Simulation summary

Task: estimate the the Bethe-Salpeter equation (on r2SCAN's bands) result for KYP4O12 in C2/c.
Answer: BSE-calculated electron–hole binding energy of the lowest-lying spin-singlet exciton 1.167 eV, E(S1) − E(T1) 40.6 meV, lowest bright exciton oscillator strength for optimally polarised light 0.48 per nm³, total oscillator strength density of the lowest-lying bright exciton 0.16 per nm³, E(first non-dark singlet) − E(S1) 100 meV and first bright exciton energy above S1 392 meV

Task: estimate the the Bethe-Salpeter equation (on r2SCAN's bands) result for Y4Al4O11 in P1.
Answer: BSE-calculated electron–hole binding energy of the lowest-lying spin-singlet exciton 0.430 eV, E(S1) − E(T1) 696.9 meV, lowest bright exciton oscillator strength for optimally polarised light 2.5 per nm³, total oscillator strength density of the lowest-lying bright exciton 0.84 per nm³, E(first non-dark singlet) − E(S1) 0.000 meV and first bright exciton energy above S1 0.000 meV